Calculated properties

At the r2SCAN+rVV10 level, C₇H₂AgI₃O₂ [#14] shows an energy above hull of 350 meV/atom, a cohesive energy of 4.83 eV/atom, a density of 3.89 g/cm³ and a formation energy with spin-orbit coupling of -0.034 eV/atom.

According to r2SCAN, Ga₇Zn₅ [#12] has an absorption of a small sphere in water (400 to 700 nm) of 2.7 μm²/μm³ and an absorption of a small sphere in water (700 to 1350 nm) of 0.76 μm²/μm³.

According to HSE06 with spin–orbit coupling, conduction electrons in TiCaS₃ [#62] has a Seebeck coefficient at 900 K (doping 1e+18 per cm³) of -629 μV/K, a Seebeck coefficient at 900 K (doping 1e+19 per cm³) of -505 μV/K, a Seebeck coefficient at 900 K (doping 1e+20 per cm³) of -309 μV/K and a Seebeck coefficient at 900 K (doping 1e+21 per cm³) of -125 μV/K.

At the r2SCAN+rVV10 level, R-3m Ti8C5(01-12) on P-4m2 InGaAs2(100) [zincblende (110)] shows a shortest distance across of 2.16 Å and an interface dipole of -0.612 eV.